According to r²SCAN+rVV10, a ThGe (100)/ScSe (100) junction has a separation work of 1.00 J m-2, a shortest distance across the interface of 2.73 Å and a CPD of 0.79 eV.
According to DFT (LDA), a neutral zinc vacancy (VZn) (next to 4 Cu, 2 Rh and 6 Zn) in RhCu$_2$Zn$_5$ (C2/m) (32-atom cell, chemical potentials of the pure elements) (remark: doubtful: it includes the strain energy of another functional's geometry) has an E$_f$ of 1.97 eV.
At the optB88-vdW level, O (I4/mmm) shows a mean atomic volume of 10.5 Å³/atom.
At the DFT (r2SCAN) level, Au5Ga2Bi2 (P-1) shows a DOS at E$_F$ with SOC of 0.42 per eV per atom.
According to DFT (r2SCAN), Mg2IrCu (P4/mmm) has a real relative permittivity (n² − k²) at 633 nm of -14 and an ε″(633 nm) of 19.
At the r²SCAN+rVV10 level, MgMn$_3$Se$_4$ (Pmn2$_1$) shows a bulk modulus B$_0$ of 54 GPa.
According to DFT (r2SCAN), BaCu(CO$_3$)F$_2$ (Pbcm) has a shear modulus of 36.3 GPa, an elastic modulus of 92.9 GPa, a Poisson coefficient of 0.28, a crystal density of 4.98 g/cm3, a modulus of hydrostatic compression of 68.8 GPa and a universal anisotropy index (5G_V/G$_R$ + K$_V$/K$_R$ − 6) of 0.25.
According to DFT-PBEsol, a neutral platinum vacancy (VPt) in BaPtBi (P$\bar{6}$m2) (24 atoms per supercell) (remark: doubtful) has an electronic DOS in a window of about ±0.4 eV centered on the Fermi energy of 0.647 states/eV per atom.
According to r²SCAN+D3(BJ)-ATM, AuCu (R-3m) has an electronic DOS in a window of about ±0.2 eV centered on the Fermi energy of 0.290 states/eV per atom, a mean magnitude of the group velocity on the Fermi surface of 11.73 10⁵ m/s and a total energy with respect to the I41/amd structure of 63.06 meV/atom.
According to r²SCAN+rVV10, C$_{14}$H$_{42}$CdN$_4$O$_{16}$ (C2) has a mean atoms-in-molecules (AIM) basin volume for N of 12.5 Å^3, a mean atoms-in-molecules (AIM) basin volume for H of 3.9 Å^3, a mean atoms-in-molecules (AIM) basin volume for Cd of 14.8 Å^3, a mean atoms-in-molecules (AIM) basin volume for C of 6.9 Å^3 and a mean atoms-in-molecules (AIM) basin volume for O of 17.5 Å^3.
According to DFT (r2SCAN), a neutral carbon vacancy (VC) in ordered Ta$_{1.25}$Nb$_{0.75}$C (P2$_1$/m) has a total magnetic moment change ΔM upon vacancy formation of 0.00 μ_B.
According to DFT-PBEsol, Fe$_5$Ga$_3$ (Cmmm) has an electronic DOS in a window of about ±0.4 eV centered on the Fermi energy of 0.866 states/eV per atom, a spin polarization near the Fermi level of -55.77 % and a maximum spin magnetic moment on a single atom of 2.069 μ_B.